| compound | symmetry | case | theory | net magnetic moment [μB per atom] |
|---|---|---|---|---|
| tetragonal Ag2 Eu1 Si2 | I4/mmm, #139 | ε_biax = +1.6% in the (110) plane | r2SCAN | 1.35 |
| trigonal Ba1 O6 Ru1 Te1 | P312, #149 | - | r2SCAN | 0.00 |
| triclinic I4 K2 O20 U3 | P-1, #2 | - | r2SCAN | 0.00 |
| Ca2MnO3 | P-3m1 | - | r²SCAN+U | 0.00 |
| cubic Cu1 Mn3 | Pm-3m, #221 | constrained to the Mn3Pt lattice | r2SCAN | 2.78 |
| BaRu2O8 | C2/m | - | r2SCAN | 0.18 |
| monoclinic Ag3 F6 Zn1 | P21/c, #14 | - | r2SCAN | 0.00 |
| monoclinic trirutile CrTa2O6 | - | - | r²SCAN+U | 0.00 |
| cubic Ca3 Cl3 Ge1 | Pm-3m, #221 | - | PBEsol | 0.00 |
| orthorhombic Au2 Ge1 Mn1 | Pmma, #51 | - | r2SCAN | 0.00 |
| CaNb2O4 | Pbcm | - | r²SCANh | 0.00 |
| Na2LaNpS4 | P2/m | - | r2SCAN | 0.00 |
| rhombohedral Cl6 Hg1 Mn1 Na2 | R3, #146 | AFM stacking of FM (10-10) layers | HSE06 | 0.00 |
| rhombohedral Li4 Np3 S8 Y1 | R-3m, #166 | - | r2SCAN | 0.75 |
| monoclinic La1 O7 Ti3 | P21/m, #11 | - | r²SCAN+U | 0.00 |
| monoclinic Fe4 Se5 V1 | C2/m, #12 | - | r²SCAN+rVV10 | 0.00 |